Simulation summary

| compound | space group | system | method | result |
|---|---|---|---|---|
| ZnIn2Se2S2 | P1 | at 300 K | r²SCAN+rVV10 | phonon frequency below which 50% of the heat is carried 35 1/cm; phonon frequency below which 90% of the heat is carried 63 1/cm |
| Ba3GeO | Im-3 | - | r²SCAN+rVV10, harmonic | min. optical phonon freq. at Γ (DFT-r2SCAN, neg. if imag.) 13 1/cm; highest optical phonon frequency at the Gamma point calculated with r2SCAN without LO/TO splitting 298 1/cm; lowest cell-doubling phonon frequency (r2SCAN, negative if imaginary) -18 1/cm; maximum phonon wavenumber at the r2SCAN level 312 1/cm |